Computed values

| Formula | Space group | Method | Longitudinal speed of sound in a polycrystal [km/s] | Transverse speed of sound in a polycrystal [km/s] | Elastic Debye temperature [K] |
|---|---|---|---|---|---|
| La2ScSn2 | Immm, orthorhombic | DFT-PBEsol | 4.190 | 2.412 | 258.2 |
| Pd2Pt6In | Imm2, orthorhombic | DFT-PBEsol | 4.333 | 2.000 | 270.3 |
| MoSiGe | P3212, trigonal | DFT-PBEsol | 7.017 | 4.192 | 572.6 |
| RuAuP | F-43m, cubic | PET-OMat-S (machine-learned potential) | 4.403 | 1.817 | 244.3 |